First-principles data

We ran hybrid DFT (HSE06) on SrAgCrTe₃ in P2₁/m, #11 (remark: other calculations of this phase find no net moment) and found that its total magnetic moment is 3.0 μB/formula unit.

When IrNi6Ag5 in Immm is calculated with DFT-PBEsol (remark: another spin order may be lower), the magnetic moment is 2.62 μB/formula unit.